First-principles data

Formula & Space group & Method & Remark & Result \\
\hline
Ta$_{4}$Co$_{5}$ intermetallic & I4/mmm, no. 139 & EAM (force field) & - & conventional cell volume 242.1 Å³; number of formula units Z 2 \\
zirconium iron gallium carbide (Zr$_{2}$FeGaC) & P4/mmm, no. 123 & DFT-HSE06 & not the ground state & conventional cell volume (5 atoms) 79.85 Å³ \\
Y$_{2}$Ag$_{2}$ZrTiS$_{8}$ & C2/m, no. 12 & SCAN & - & conventional cell volume 634.8 Å³; number of formula units Z 2; volume per atom 22.67 Å³ \\
strontium uranium oxide (Sr$_{3}$UO$_{6}$) & P2$_{1}$/c, no. 14 & DFT-r2SCAN & - & conventional cell volume (20 atoms) 323.2 Å³; volume per atom 16.16 Å³ \\
half-Heusler YNiBi & F$\bar{4}$3m, no. 216 & MACE-MPA-0+D3(BJ) (machine-learned potential) & - & conventional cell volume (12 atoms) 266.0 Å³ \\
aluminum antimonide (AlSb) & P4$_{2}$/mnm, no. 136 & MACE-MPA-0+D3(BJ) (machine-learned potential) & - & conventional cell volume (Z = 4) 244.2 Å³; volume per atom 30.52 Å³ \\
weberite-type Ag$_{2}$Te$_{2}$O$_{7}$ & - & SevenNet-0 (machine-learned potential) & - & conventional cell volume 590.3 Å³; number of atoms in the cell 44; volume per atom 13.42 Å³ \\
lanthanum boride (LaB$_{2}$) & P6/mmm, no. 191 & DFT-r2SCAN & - & conventional cell volume 41.49 Å³; number of formula units Z 1 \\
HfTi$_{2}$SSe$_{5}$ & P3m1, no. 156 & rev-vdW-DF2 & - & conventional cell volume 199.0 Å³; number of formula units Z 1 \\
rhodium platinum antimonide (RhPtSb$_{2}$) & P$\bar{3}$m1, no. 164 & DFT-r2SCAN & - & conventional cell volume 79.72 Å³; number of atoms in the cell 4 \\
tungsten sulfide (WS$_{3}$) & P6/mmm, no. 191 & GFN1-xTB (tight binding) & - & conventional cell volume (12 atoms) 331.6 Å³; volume per atom 27.63 Å³ \\
Sn6Si5C & P3m1 & PET-MAD-S 1.6 (machine-learned potential) & - & conventional cell volume (12 atoms) 305.6 Å³; volume per atom 25.47 Å³ \\